Computed values

## trigonal O8Si2TiZr (space group P3)
PET-MAD-S 1.6+D3(BJ) (machine-learned potential) results
cell volume: 230.1 Å³
number of atoms in the cell: 12

## orthorhombic LaNdO3 (space group Pna21)
PBE0 results
volume of the unit cell: 332.4 Å³
number of formula units Z: 4

## Ga5P4Sb (space group I-4)
GFN1-xTB (tight binding) results
cell volume: 470.9 Å³
number of formula units Z: 2

## rhombohedral Ba2CoGa (space group R3m)
DFT (r2SCAN) results
unit cell volume (hexagonal axes): 427.1 Å³
number of formula units Z: 3

## CaMg2Bi2 (space group P-3m1)
PET-OMat-S (machine-learned potential) results
unit cell volume (Z = 1): 154.3 Å³

## rhombohedral BiGaO (space group R-3m)
DFT (PBEsol) results
volume of the unit cell (hexagonal axes, Z = 6): 322.8 Å³

## B1 potassium iodide
DFT (PBEsol) results
volume of the unit cell: 340.5 Å³
number of atoms in the cell: 8

## orthorhombic Ca5Ga6Y (space group Immm)
DFT (r2SCAN) results
volume of the unit cell: 575.3 Å³
number of formula units Z: 2

## monoclinic AuNi4 (space group C2/m)
BEEF-vdW results
volume of the unit cell: 128.8 Å³
number of atoms in the cell: 10
volume per atom: 12.88 Å³

## rhombohedral Ge3N8Zr3 (space group R3)
SevenNet-l3i5 (machine-learned potential) results
remark: doubtful: it relaxed to a cell whose proportions differ from the given one's by over 8%
conventional cell volume (hexagonal axes, Z = 3): 541.6 Å³

## triclinic CNV3 (space group P1)
DFT (r2SCAN) results
volume of the unit cell: 198.2 Å³
number of atoms in the cell: 20

## monoclinic NaO6VW (space group Cm)
DFT (r2SCAN) results
cell volume: 231.3 Å³
number of atoms in the cell: 18